According to HSE06, Tl$_2$PdBr$_4$Cl$_2$ (space group I4/mmm, #139) has a unit-cell volume (Z = 2) of 544.9 Å³.
According to GFN1-xTB (tight binding), Al$_2$Ga$_3$InP$_6$ (space group R3, #146) has a conventional cell volume (hexagonal axes, Z = 3) of 810.5 Å³.
At the BLYP level, Rb$_2$SeBr$_4$ (space group I4/mmm, #139) shows a unit-cell volume of 619.7 Å³ and a number of atoms in the cell of 14.
At the PBEsol level, RbRuO3 (space group P21/c) (remark: not the ground state) shows a unit-cell volume (Z = 4) of 418.4 Å³.
At the PET-MAD-S 1.6 (machine-learned potential) level, KHF$_2$ (space group R$\bar{3}$m, #166) shows a conventional cell volume (hexagonal axes, 12 atoms) of 203.4 Å³ and a volume per atom of 16.95 Å³.
At the PBEsol level, GaIn$_3$N$_4$ (space group Cm, #8) shows a unit cell volume of 230.5 Å³ and a number of atoms in the cell of 16.
According to MACE-MPA-0 (machine-learned potential), PtTa$_5$ (space group Cmmm, #65) has a unit cell volume (12 atoms) of 211.7 Å³.
According to OFR2, Ac$_2$O$_3$ (space group P$\bar{3}$m1, #164) has a volume of the unit cell (5 atoms) of 89.34 Å³.
According to MACE-MPA-0 (machine-learned potential), ZrTaCP (space group P4/mmm) has a cell volume (Z = 1) of 57.94 Å³ and a volume per atom of 14.49 Å³.
According to PBEsol, TaNb4N5 (space group I4/m) has a cell volume V of 211.0 Å³ and a number of formula units Z of 2.
According to r2SCAN+rVV10, CsPO$_2$F$_2$ (space group I4$_1$md, #109) has a unit-cell volume (24 atoms) of 440.2 Å³.
According to LDA, VWRhPd (space group Pmmm) has a volume of the unit cell of 54.92 Å³, a number of formula units Z of 1 and a volume per atom of 13.73 Å³.
According to r2SCAN, Mn$_4$MgP$_2$ (space group Cmmm, #65) has a unit cell volume of 208.5 Å³ and a number of formula units Z of 2.
At the r2SCAN level, SnTa$_6$C$_5$ (space group P$\bar{3}$m1, #164) shows a volume of the conventional unit cell (12 atoms) of 151.9 Å³.
At the PBEsol level, Heusler GaHfNi$_2$ shows a unit cell volume (Z = 4) of 216.0 Å³.
At the PBEsol level, SrBaSb$_6$ (space group P4/mmm, #123) shows a conventional cell volume of 230.6 Å³ and a number of formula units Z of 1.
According to MACE-MPA-0 (machine-learned potential), MgPtO3 (space group R3c) has a unit cell volume (hexagonal axes, Z = 6) of 324.7 Å³ and a volume per atom of 10.82 Å³.
At the r2SCAN level, Zn$_3$Cu$_2$Ti$_3$ (space group Immm, #71) shows a unit cell volume of 229.0 Å³ and a number of atoms in the cell of 16.
At the SevenNet-l3i5 (machine-learned potential) level, GeZnO$_2$ (space group Pmc2$_1$, #26) (remark: doubtful: it relaxed to a cell whose proportions differ from the given one's by over 8%) shows a volume of the conventional unit cell of 140.8 Å³, a number of atoms in the cell of 8 and a volume per atom of 17.60 Å³.
According to r2SCAN, ReMoSi$_4$ (space group P4/mmm, #123) has a unit cell volume (Z = 1) of 79.08 Å³ and a volume per atom of 13.18 Å³.
At the PET-OMat-S+D3(BJ) (machine-learned potential) level, anti-K2NiF4-type Ba$_4$As$_2$O shows a cell volume V (14 atoms) of 461.3 Å³ and a volume per atom of 32.95 Å³.
According to r2SCAN, Cr$_4$MoSc (space group F$\bar{4}$3m, #216) has a volume of the conventional unit cell of 327.4 Å³ and a number of atoms in the cell of 24.
At the PET-MAD-S 1.6 (machine-learned potential) level, Y$_3$Ge$_7$ (space group Cmmm, #65) shows a unit cell volume (Z = 2) of 414.0 Å³ and a volume per atom of 20.70 Å³.
According to r2SCAN+U, CoRbO$_2$ (space group Pbca, #61) has a unit cell volume of 1050 Å³, a number of formula units Z of 16 and a volume per atom of 16.40 Å³.
According to PBEsol, AlPt$_2$Mo (space group P4/mmm, #123) has a volume of the unit cell of 58.20 Å³ and a number of formula units Z of 1.
According to PBE, RuMnDy$_2$ (space group P3c1, #158) has a cell volume of 530.2 Å³, a number of atoms in the cell of 24 and a volume per atom of 22.09 Å³.
At the r2SCAN level, Mg$_2$GeSiO$_6$ (space group P2$_1$/c, #14) shows a cell volume of 172.7 Å³, a number of atoms in the cell of 20 and a volume per atom of 8.636 Å³.
At the LDA level, Ca$_2$TeCl$_2$ (space group P$\bar{3}$m1, #164) shows a unit cell volume (5 atoms) of 130.3 Å³ and a volume per atom of 26.05 Å³.
According to PET-OMAD-S (machine-learned potential), PdCs$_2$Te$_2$ (space group C2/m, #12) has a unit cell volume of 371.1 Å³ and a number of atoms in the cell of 10.
At the HSEsol level, V2Co (space group I4/mcm) shows a unit cell volume of 142.4 Å³ and a number of atoms in the cell of 12.
At the r2SCAN level, FeScP (space group P$\bar{6}$2m, #189) shows a unit cell volume (9 atoms) of 127.3 Å³.
According to rVV10, SnCdSeTe (space group R3m) has a unit cell volume (hexagonal axes) of 345.7 Å³ and a number of atoms in the cell of 12.